First-principles data

We ran HSE06+D3(BJ) on divanadium pentasulfide (P21/m) and found that its CBM effective mass is 0.41 m0.
When Ag(C6H4N2)2(NO3) (C2) is calculated with r2SCAN+rVV10, the CBM effective mass is 2.90 m0.
When K2PbVCl6 (P-1) is calculated with r2SCAN+U+rVV10, the CBM effective mass is 2.50 m0.
When nitronium nitrate (N2O5) (P63/mmc) is calculated with rev-vdW-DF2, the CBM effective mass is 8.12 m0.
We ran HSE06 on La4Cu4O4SSe3 (P4mm) (under uniaxial strain of +1.6% in the [110] direction) and found that its CBM effective mass is 0.47 m0.
When CuRhF6 (P-31c) is calculated with r2SCAN, the CBM effective mass is 4.00 m0.
When TiVO3 (P1) is calculated with r2SCAN+U, the CBM effective mass is 4.80 m0.
We ran r2SCAN+rVV10 on C12H20N2O5 (P-1) and found that its CBM effective mass is 4.60 m0.
We ran r2SCAN+U on Mn3Cr3Nb2O16 (P1) and found that its CBM effective mass is 6.30 m0.
When In5AlP6 (Pm) (under biaxial strain of +1.5% in the (010) plane) is calculated with HSE06, the CBM effective mass is 0.10 m0.
When Na4Al3Ge3O12Br sodalite is calculated with r2SCAN, the CBM effective mass is 0.47 m0.
We ran GLLB-SC on Pb2MgSe3 (Immm) (+3% biaxial strain in the (001) plane) and found that its CBM effective mass is 0.22 m0.
We ran r2SCAN on Sc2In2AlN5 (R-3m) and found that its CBM effective mass is 0.49 m0.
When Tl2TaSI5 (I4mm) is calculated with r2SCAN, the CBM effective mass is 0.83 m0.
We ran r2SCAN+rVV10 on Cs3Pr2TbTe6 (C2/m) and found that its CBM effective mass is 0.47 m0.
When ordered Mg0.2Zn0.8Te0.8S0.2 (I-4) is calculated with PBEsol, the CBM effective mass is 0.11 m0.
When ordered ZnSnAs1.5P0.5 (C2) is calculated with r2SCAN, the CBM effective mass is 0.04 m0.
We ran r2SCAN on Cd2HfO4 (Cmmm) and found that its CBM effective mass is 0.28 m0.
We ran mBJ on Be2Cd3SSe4 (I-4m2) (+3% biaxial strain in the (001) plane) and found that its CBM effective mass is 0.22 m0.
When CsK2TlBr4 (P2/m) is calculated with r2SCAN+rVV10, the CBM effective mass is 0.67 m0.
When C18H16N2O2S2 (P-1) is calculated with r2SCAN+rVV10, the CBM effective mass is 6.40 m0.
When LiAgC2 (P-6m2) (under biaxial strain of -1.5% in the (0001) plane) is calculated with HSE12, the CBM effective mass is 0.34 m0.
When Tl2PbI4 (C2/m) is calculated with r2SCAN+rVV10, the CBM effective mass is 0.26 m0.
When Y2SeO6 (I-42m) (under biaxial strain of -3% in the (110) plane) is calculated with PBEsol, the CBM effective mass is 0.74 m0.
We ran r2SCAN+U on InMoO4 (Cmmm) and found that its CBM effective mass is 1.70 m0.
We ran r2SCAN on Mg3CrTa3N8 (R-3m) and found that its CBM effective mass is 0.52 m0.
We ran r2SCAN+rVV10 on ordered RbBr0.75Cl0.25 (Pm-3m) and found that its CBM effective mass is 0.40 m0.
When In2NbCl6 (P21/c) is calculated with r2SCAN+rVV10, the CBM effective mass is 4.50 m0.
We ran TM on Sc3InO6 (R-3) and found that its CBM effective mass is 0.58 m0.
When NaScCl4 (Pbcn) is calculated with r2SCAN+rVV10, the CBM effective mass is 8.40 m0.
We ran r2SCAN on Sr(AsF3)(AsF6)2 (P212121) and found that its CBM effective mass is 3.20 m0.
We ran r2SCAN+rVV10 on Cs3Ho2Br9 (R-3c) and found that its CBM effective mass is 3.70 m0.